Computed values

| formula | space group | theory | result |
|---|---|---|---|
| Zn5CuSiO8 | Immm | DFT-r2SCAN | volume of the unit cell (Z = 2) 301.5 Å³ |
| ZrSi | Cmcm | DFT-PBEsol | unit cell volume 160.4 Å³; number of atoms in the cell 8 |
| Sn2Sb2Te2Se3 | Cm | MACE-MPA-0 (machine-learned potential) | cell volume (18 atoms) 570.5 Å³ |
| HfSnS₃ | P2₁/m, #11 | r²SCAN+rVV10 | unit cell volume 245.6 Å³; number of formula units Z 2 |
| MgGa₄ | I4/m, #87 | DFT (LDA) | volume of the conventional unit cell 177.3 Å³; number of formula units Z 2 |
| Cs₂PbCl₂At₂ | I4/mmm, #139 | rSCAN | unit cell volume (Z = 2) 636.2 Å³ |
| Li2CeAgBi2 | P-3m1 | DFT-r2SCAN | volume of the unit cell 144.1 Å³; number of atoms in the cell 6 |
| Th2CuAgAs2O2 | P-4m2 | DFT-PBEsol | unit cell volume (8 atoms) 135.3 Å³ |
| zinc-blende AlP | F-43m | PBE0 | unit cell volume (Z = 4) 164.2 Å³; volume per atom 20.53 Å³ |
| 1T-tin diselenide | P3̄m1, #164 | PET-OMat-S+D3(BJ) (machine-learned potential) | cell volume V (Z = 1) 77.24 Å³ |
| NbNi₃ | P6₃/mmc, #194 | PET-OMat-S (machine-learned potential) | unit cell volume (8 atoms) 98.86 Å³; volume per atom 12.36 Å³ |
| Na3WO4Cl | P4/nmm | DFT-r2SCAN | conventional cell volume (Z = 2) 295.9 Å³ |
| B20 CoSi | P213 | PET-MAD-S 1.6 (machine-learned potential) | volume of the conventional unit cell (Z = 4) 83.91 Å³ |
| WAs₂Te₂ | R3m, #160 | r²SCAN+D4 | cell volume V (hexagonal axes) 388.4 Å³; number of atoms in the cell 15 |
| PdIn₇V₇O₂₈(SO₄) | P1, #1 | r²SCANh | cell volume V 640.3 Å³; number of atoms in the cell 48 |
| PdGeS4 | P2/m | rev-vdW-DF2 | cell volume V 112.8 Å³; number of atoms in the cell 6 |
| SrTl₃ | P6₃/mmc, #194 | DFT-r2SCAN | unit-cell volume 242.2 Å³; number of atoms in the cell 8; volume per atom 30.28 Å³ |
| Sc₄PSeS₂ | Imma, #74 | DFT-r2SCAN | conventional cell volume (Z = 4) 601.5 Å³ |
| Ge4SnSiN8 | R3m | PET-OMat-S+D3(BJ) (machine-learned potential) | volume of the conventional unit cell (hexagonal axes, 42 atoms) 431.0 Å³ |
| LaLuS₃ | Pnma, #62 | DFT-r2SCAN | conventional cell volume (20 atoms) 487.0 Å³; volume per atom 24.35 Å³ |
| HfPdCuSi₂ | I4̄m2, #119 | DFT-r2SCAN | unit cell volume 148.0 Å³; number of formula units Z 2 |
| Sn₃SSe₂ | I4/mmm, #139 | PET-OMat-S (machine-learned potential) | unit cell volume (Z = 2) 322.4 Å³ |
| Cd₆S₅Te | Cm, #8 | Stillinger-Weber (force field) | unit cell volume (24 atoms) 629.1 Å³ |
| Cu₂InAlO₄ | C2/m, #12 | PET-MAD-S 1.6 (machine-learned potential) | unit-cell volume 188.0 Å³; number of formula units Z 2; volume per atom 11.75 Å³ |